crystal  symmetry  system  theory  result
monoclinic TlCuAsO4  C2/c  at a temperature of 300 K  r²SCAN  lattice thermal conductivity (a) 1.1 W/(m K); lattice thermal conductivity (b) 1.4 W/(m K); lattice thermal conductivity (c) 0.61 W/(m K)
monoclinic CaLa2Te4  P2/m  at a temperature of 600 K  r2SCAN+rVV10  lattice thermal conductivity (a) 0.94 W/(m K); lattice thermal conductivity (b) 1.4 W/(m K); lattice thermal conductivity (c) 1.2 W/(m K)
rhombohedral Co2InSnO6  R3  at a temperature of 600 K  r2SCAN+U  lattice thermal conductivity 6.0 W/(m K); isotopically pure lattice thermal conductivity 6.0 W/(m K); lattice thermal conductivity in 100 nm grains 3.9 W/(m K); lattice thermal diffusivity 1.7 mm²/s; isochoric heat capacity 3.51 MJ/(m³ K); heat capacity weighted anharmonic linewidth percent of frequency 2.8
trigonal LiCrS2  P-3m1  at a temperature of 600 K  r²SCAN  lattice thermal conductivity 4.4 W/(m K); isotopically pure lattice thermal conductivity 4.5 W/(m K); lattice thermal conductivity in 100 nm grains 3.8 W/(m K); lattice thermal diffusivity 1.7 mm²/s; isochoric heat capacity 2.54 MJ/(m³ K); heat capacity weighted anharmonic linewidth percent of frequency 5.9
orthorhombic AgAlTeSe  I212121  at a temperature of 300 K  r2SCAN+rVV10  lattice thermal conductivity (a) 0.70 W/(m K); lattice thermal conductivity (b) 0.67 W/(m K); lattice thermal conductivity (c) 0.57 W/(m K)
triclinic Y3AgO6  P-1  at a temperature of 600 K  r²SCAN  lattice thermal conductivity (a) 4.7 W/(m K); lattice thermal conductivity (b) 5.6 W/(m K); lattice thermal conductivity (c) 4.2 W/(m K)
monoclinic TlBiP2S6  P21  at a temperature of 300 K  r²SCAN  lattice thermal conductivity 0.41 W/(m K); isotopically pure lattice thermal conductivity 0.41 W/(m K); lattice thermal conductivity in 100 nm grains 0.35 W/(m K); lattice thermal diffusivity 0.28 mm²/s; isochoric heat capacity 1.45 MJ/(m³ K); heat capacity weighted anharmonic linewidth percent of frequency 4.9
Ta3SBr7  Cm  at 600 K  r2SCAN+rVV10  lattice thermal conductivity (a) 2.9 W/(m K); lattice thermal conductivity (b) 2.9 W/(m K); lattice thermal conductivity (c) 1.7 W/(m K)
CaAl2Si2-type BaMg2As2  -  at a temperature of 600 K  r2SCAN+rVV10  lattice thermal conductivity (a) 3.4 W/(m K); lattice thermal conductivity (b) 3.4 W/(m K); lattice thermal conductivity (c) 2.7 W/(m K)
monoclinic CaCrO(PO4)  C2/c  at a temperature of 300 K  r2SCAN+U  lattice thermal conductivity (a) 3.7 W/(m K); lattice thermal conductivity (b) 3.9 W/(m K); lattice thermal conductivity (c) 3.6 W/(m K)
CaAl2Ge2O8  P-3  at 600 K  r²SCAN  lattice thermal conductivity (a) 3.4 W/(m K); lattice thermal conductivity (b) 3.4 W/(m K); lattice thermal conductivity (c) 2.5 W/(m K)
cubic MgTiIrGa  F-43m  at a temperature of 300 K  r²SCAN  lattice thermal conductivity 8.5 W/(m K); isotopically pure lattice thermal conductivity 8.6 W/(m K); lattice thermal conductivity in 100 nm grains 6.1 W/(m K); lattice thermal diffusivity 3.3 mm²/s; isochoric heat capacity 2.53 MJ/(m³ K); heat capacity weighted anharmonic linewidth percent of frequency 1.1
monoclinic AlVW2O8  P2/c  at a temperature of 300 K  r2SCAN+U  lattice thermal conductivity (a) 13 W/(m K); lattice thermal conductivity (b) 10 W/(m K); lattice thermal conductivity (c) 11 W/(m K)
monoclinic bismuth oxide  P21/c  at a temperature of 300 K  r²SCAN  lattice thermal conductivity (a) 0.81 W/(m K); lattice thermal conductivity (b) 1.2 W/(m K); lattice thermal conductivity (c) 0.94 W/(m K)
tetragonal In2AsP  I-42d  at a temperature of 600 K  r2SCAN+rVV10  lattice thermal conductivity 13 W/(m K); isotopically pure lattice thermal conductivity 13 W/(m K); lattice thermal conductivity in 100 nm grains 4.3 W/(m K); lattice thermal diffusivity 8.5 mm²/s; isochoric heat capacity 1.52 MJ/(m³ K); heat capacity weighted anharmonic linewidth percent of frequency 1.9
trigonal BiGaTeO6  P312  at a temperature of 300 K  r²SCAN  lattice thermal conductivity (a) 6.0 W/(m K); lattice thermal conductivity (b) 6.0 W/(m K); lattice thermal conductivity (c) 4.7 W/(m K)